Ra$_2$LaPaO$_6$ [No. 12] was studied in DFT-r2SCAN, where its EFG tensor eigenvalue V$_{zz}$ for Pa equals -10.2 ×10²¹ V/m² and its electric field gradient asymmetry η at the protactinium nucleus equals 0.70. Within r²SCAN+U, Cs₂UI₂Cl₄ [I4/mmm] is found to have an EFG tensor eigenvalue V$_{zz}$ for Cs of 2.55 ×10²¹ V/m², an electric field gradient asymmetry η at the cesium nucleus of 0.00, a magnitude of C$_Q$(Cs) of 0.211 MHz, a maximum cesium nuclear quadrupole resonance (NQR) frequency of 0.045 MHz, an EFG tensor eigenvalue V$_{zz}$ for I of 10.8 ×10²¹ V/m² and an electric field gradient asymmetry η at the iodine nucleus of 0.00. Within DFT-r2SCAN, Pd$_2$ZrSn [No. 194] is found to have an EFG tensor eigenvalue V$_{zz}$ for Pd of -2.94 ×10²¹ V/m², an electric field gradient asymmetry η at the palladium nucleus of 0.00, a magnitude of C$_Q$(Pd) of 46.9 MHz, a maximum palladium nuclear quadrupole resonance (NQR) frequency of 14.1 MHz, an EFG tensor eigenvalue V$_{zz}$ for Zr of -5.74 ×10²¹ V/m² and an electric field gradient asymmetry η at the zirconium nucleus of 0.00. Within DFT-r2SCAN, Mn2Fe5SiB2 [P4/mbm] is found to have an EFG tensor eigenvalue V$_{zz}$ for B of -0.35 ×10²¹ V/m², an electric field gradient asymmetry η at the boron nucleus of 0.11, a magnitude of C$_Q$(B) of 0.344 MHz and a maximum boron nuclear quadrupole resonance (NQR) frequency of 0.172 MHz. Within DFT-r2SCAN, NiPdO [No. 123] is found to have an EFG tensor eigenvalue V$_{zz}$ for Ni of 2.18 ×10²¹ V/m², an electric field gradient asymmetry η at the nickel nucleus of 0.19, a magnitude of C$_Q$(Ni) of 8.52 MHz, a maximum nickel nuclear quadrupole resonance (NQR) frequency of 4.29 MHz, an EFG tensor eigenvalue V$_{zz}$ for O of 5.40 ×10²¹ V/m² and an electric field gradient asymmetry η at the oxygen nucleus of 0.11. Within r²SCAN+U, Li$_4$Co$_2$OF$_7$ [No. 7] is found to have an EFG tensor eigenvalue V$_{zz}$ for O of 3.96 ×10²¹ V/m², an electric field gradient asymmetry η at the oxygen nucleus of 0.63, a magnitude of C$_Q$(O) of 2.45 MHz and a maximum oxygen nuclear quadrupole resonance (NQR) frequency of 0.690 MHz. BaRh$_6$Ga$_{12}$ [No. 166] was studied in DFT-r2SCAN, where its EFG tensor eigenvalue V$_{zz}$ for Ba equals 2.29 ×10²¹ V/m², its electric field gradient asymmetry η at the barium nucleus equals 0.00, its magnitude of C$_Q$(Ba) equals 13.1 MHz, its maximum barium nuclear quadrupole resonance (NQR) frequency equals 6.53 MHz, its EFG tensor eigenvalue V$_{zz}$ for Rh equals -2.51 ×10²¹ V/m² and its electric field gradient asymmetry η at the rhodium nucleus equals 0.67. Ho$_2$MgGe$_2$ [No. 127] was studied in DFT-r2SCAN, where its EFG tensor eigenvalue V$_{zz}$ for Mg equals -0.37 ×10²¹ V/m², its electric field gradient asymmetry η at the magnesium nucleus equals 0.00, its magnitude of C$_Q$(Mg) equals 1.77 MHz, its maximum magnesium nuclear quadrupole resonance (NQR) frequency equals 0.530 MHz, its EFG tensor eigenvalue V$_{zz}$ for Ge equals 9.72 ×10²¹ V/m² and its electric field gradient asymmetry η at the germanium nucleus equals 0.80. Within DFT-r2SCAN, LaCu$_2$As$_2$ [No. 129] is found to have an EFG tensor eigenvalue V$_{zz}$ for La of 0.39 ×10²¹ V/m², an electric field gradient asymmetry η at the lanthanum nucleus of 0.00, a magnitude of C$_Q$(La) of 1.95 MHz and a maximum lanthanum nuclear quadrupole resonance (NQR) frequency of 0.418 MHz. CsAcNb$_2$O$_7$ [No. 123] was studied in DFT-r2SCAN, where its EFG tensor eigenvalue V$_{zz}$ for Nb equals -3.10 ×10²¹ V/m², its electric field gradient asymmetry η at the niobium nucleus equals 0.00, its magnitude of C$_Q$(Nb) equals 24.0 MHz and its maximum niobium nuclear quadrupole resonance (NQR) frequency equals 4.00 MHz. SrScPt [No. 129] was studied in DFT-r2SCAN, where its EFG tensor eigenvalue V$_{zz}$ for Sr equals -0.96 ×10²¹ V/m², its electric field gradient asymmetry η at the strontium nucleus equals 0.00, its magnitude of C$_Q$(Sr) equals 7.10 MHz, its maximum strontium nuclear quadrupole resonance (NQR) frequency equals 1.18 MHz, its EFG tensor eigenvalue V$_{zz}$ for Sc equals 2.10 ×10²¹ V/m² and its electric field gradient asymmetry η at the scandium nucleus equals 0.00. Within DFT-r2SCAN, Sr$_3$Pt$_8$Ag [No. 160] is found to have an EFG tensor eigenvalue V$_{zz}$ for Ag of -0.96 ×10²¹ V/m² and an electric field gradient asymmetry η at the silver nucleus of 0.00.